Calculated properties

[r2SCAN] tetragonal LaIrCuGe2 (I-4m2, #119): shear modulus = 40.3 GPa, modulus of elasticity = 108 GPa, negative ratio of transverse to axial strain = 0.34, D_calc = 9.65 g/cm3, bulk modulus (K) = 116 GPa, universal anisotropy factor A_U = 1.1
[r2SCAN] orthorhombic Cs2MgBr3Cl (Immm, #71): bandgap (r2SCAN, SOC not included) = 4.88 eV
[r2SCAN+rVV10] orthorhombic Sr3Se2S (Immm, #71): energy above the convex hull = 7 meV atom⁻¹, atomization energy per atom = 4.80 eV atom⁻¹, D_calc = 4.27 g/cm3
[r2SCAN+rVV10] triclinic AgBiP2S6 (P-1, #2): V_zz(Ag) = -6.66 ×10²¹ V/m², asymmetry parameter η of the Ag EFG tensor = 0.58, V_zz(Bi) = -12.1 ×10²¹ V/m², asymmetry parameter η of the Bi EFG tensor = 0.09, modulus of the bismuth nuclear quadrupole coupling e²Qq/h = 124 MHz, highest pure quadrupole resonance frequency of bismuth = 20.6 MHz
[r2SCAN] KCoZnH6 (P312): conduction-band density-of-states effective mass = 2.1 m0, CB effective density of states at room temperature = 7.6e+19 per cm³, CB1–CB2 separation = 1.74 eV, m_h* = 6.0 m0, m_dh* = 6.3 m0, valence-band effective DOS at room temperature = 3.9e+20 per cm³
[r2SCAN+rVV10 with HSE06 band edges] β-SnSe (Cmcm), Se vacancy (remark: further charges may be stable; By its imaginary polar vibration the perfect crystal would distort at 0 K, and these numbers are for the undistorted form): ε(0/+2) − E_v = 0.26 eV, E_c − ε(0/+2) = 0.22 eV
[r2SCAN+rVV10] trigonal ThPo2 (P-3m1, #164), temperature: 300: c-axis lattice thermal conductivity at room temperature from the Boltzmann transport equation with r2SCAN = 1.06 W/(m K)
[r2SCAN+rVV10] orthorhombic HgCdSe2 (Pmn21, #31), temp. 300 K: lattice contribution to the thermal conductivity parallel to a = 0.67 W/(m K), lattice thermal conductivity κ_l in the b direction = 0.48 W/(m K), lattice thermal conductivity κ_l in the c direction = 0.57 W/(m K)
[r2SCAN] orthorhombic Cu2MgSe2 (Pnnm, #58): calculated E_g (direct) = 0.54 eV
[r2SCAN+U and HSE06] trigonal SrMnIrO6 (P312, #149): highest polar LO phonon frequency = 710 1/cm
[r2SCAN] tetragonal TiTa2 (P42/mnm, #136): avg. Bader vol. (Ti) = 11.8 Å3, avg. Bader vol. (Ta) = 20.7 Å3
[HSE12] tetragonal ZrO2 (zirconium dioxide) (P42/nmc, #137), ε_[001] = -1%, uniaxial: calculated minimum direct band gap = 6.285 eV [expt.: ZrO2 (tetragonal, P42/nmc): smallest direct gap = 5.87 eV (film, nanostructure, 5 nm layers in Al2O3 nanolaminate, Al2O3 absorption subtracted, optical transmission and reflection)]